DFT results

TlTaO3 (Pm-3m) by HSE06 => computed Eg^dir 1.47 eV
AgAl2Cl7 (P2/c) by HSE06 => computed Eg^dir 5.41 eV